First-principles data

## Al3TlP4 (P3m1, No. 156)
DFT-HSE06 results
volume of the unit cell: 176.1 Å³
number of formula units Z: 1

## W2K3O7 (I4/mmm, No. 139)
DFT-r2SCAN results
unit cell volume (Z = 2): 327.1 Å³

## GaInTe3 (C2/m, No. 12)
DFT-PBE results
unit cell volume (Z = 4): 669.7 Å³

## GaInO3 (P2/m)
GAM results
unit-cell volume (10 atoms): 186.1 Å³

## TiAg2Rb2Se4 (C222, No. 21)
DFT-r2SCAN results
volume of the conventional unit cell: 526.9 Å³
number of atoms in the cell: 18

## Sn3HfSe8 (I-42m, No. 121)
PET-OMAD-S (machine-learned potential) results
unit cell volume (Z = 2): 596.1 Å³
volume per atom: 24.84 Å³

## ZnCd4STe4 (R3m, No. 160)
PET-OMAD-S (machine-learned potential) results
unit cell volume (hexagonal axes): 929.0 Å³
number of formula units Z: 3
volume per atom: 30.97 Å³

## SnSi9 (Imm2, No. 44)
DFT-PBEsol results
cell volume: 424.8 Å³
number of atoms in the cell: 20

## corundum-type In2O3 (R-3c)
PBEsol+D3(BJ) results
volume of the unit cell (hexagonal axes): 384.6 Å³
number of formula units Z: 6
volume per atom: 12.82 Å³

## fergusonite NbLaO4 (C2/c, No. 15)
SevenNet-0 (machine-learned potential) results
remark: doubtful
conventional cell volume: 348.6 Å³
number of formula units Z: 4

## Li2Pb2Te3 (Pnma)
r2SCAN+rVV10 results
volume of the unit cell (Z = 4): 850.1 Å³
volume per atom: 30.36 Å³

## BaZnSi (P-6m2)
HSE12 results
unit cell volume: 80.92 Å³
number of formula units Z: 1

## Ti2CeSi2 (I4/mmm, No. 139)
DFT-PBE results
unit cell volume: 188.4 Å³
number of atoms in the cell: 10

## NaInSi2O6 (C2/c)
DFT-PBEsol results
unit cell volume: 468.4 Å³
number of atoms in the cell: 40

## Zr2YN3 (P-3m1, No. 164)
r2SCAN+SOC results
conventional cell volume: 76.60 Å³
number of atoms in the cell: 6

## HfMnF6 (Fm-3m, No. 225)
DFT-r2SCAN results
conventional cell volume: 551.7 Å³
number of atoms in the cell: 32